DFT results

Crystal, Space group, Functional, Result
PdRhTe, Pnma, r2SCAN, unit cell volume 218.8 Å³; number of atoms in the cell 12; volume per atom 18.23 Å³
trigonal BaUTeO6, P-31c, r2SCAN, unit cell volume (Z = 2) 320.8 Å³; volume per atom 17.82 Å³
trigonal HfNb2C3, P-3m1, AM05, unit cell volume 68.60 Å³; number of formula units Z 1; volume per atom 11.43 Å³
triclinic Li2Bi2GaO5(OH)5, P1, r2SCAN+D4, unit cell volume 201.4 Å³; number of atoms in the cell 20; volume per atom 10.07 Å³
monoclinic Pt8Ga3Ge, Pm, r2SCAN, unit cell volume 180.2 Å³; number of formula units Z 1
trigonal GaAl3N4, P3m1, PET-OMAD-S+D3(BJ) (machine-learned potential), unit cell volume (8 atoms) 84.06 Å³
B2 TiNi, Pm-3m, LAK, unit cell volume 28.32 Å³; number of atoms in the cell 2
tetragonal TiTaCr, P4122, r2SCAN, unit cell volume 188.8 Å³; number of formula units Z 4
rhombohedral Ga3Al2P5, R3m, PET-MAD-S 1.6 (machine-learned potential), unit cell volume (hexagonal axes) 610.5 Å³; number of atoms in the cell 30
hexagonal Ba2NiSi3, P-62m, r2SCAN, unit cell volume 150.0 Å³; number of atoms in the cell 6; volume per atom 25.00 Å³
tetragonal Ta3VMn2, P4/mmm, r2SCAN, unit cell volume 87.90 Å³; number of formula units Z 1
MgPdBi2, Pmn21, r2SCAN+rVV10, unit cell volume 1210 Å³; number of atoms in the cell 48